When a neutral missing Ag atom in La₂AgSe (Cmcm) (Ag-rich) is calculated with r²SCAN, the formation enthalpy is 1.1 eV.
When I4/mmm In(001) on P63mc AlN(11-20) is calculated with r²SCAN+rVV10, the minimum interfacial distance is 2.28 Å and the interface dipole Δ is 0.354 eV.
When antiperovskite Mg₃NBi is calculated with GGA-PBEsol, the volume is 17 Å³/atom.
We ran PBEsol+DMFT on nickel(II) selenite (Pnma) (remark: not the ground state) and found that its largest lasting magnetic moment of any d shell in the paramagnetic regime is 1.889 μ_B and its max. instantaneous d moment is 1.921 μ_B.
When CsYSe₂ (P6₃/mmc) is calculated with r²SCAN+rVV10, the energy above the convex hull is 0.0 meV/atom, the E_coh per atom is 4.68 eV/atom and the density ρ is 4.94 g/cm³.
We ran r²SCAN on NbRh (P2/m) and found that its ε2^inter(0.5 eV) is 103, its ε2^inter(0.75 eV) is 65, its ε2^inter(1 eV) is 47, its ε2^inter(1.25 eV) is 37, its ε2^inter(1.5 eV) is 34 and its ε2^inter(2 eV) is 26.
When LaRh₃P₂ (C2/m) is calculated with r²SCAN, the P 3p PDOS per atom integrated over occupied states is 3.5 and the occupied P 3p band center relative to the Fermi level is -4.73 eV.
We ran HSE on a (1 0 1̄)-oriented surface of C₂H₄CuN₈O₂ (P1̄) (outermost layer H, subsurface N, from the bulk band edges) and found that its surface ionisation energy is 8.1 eV.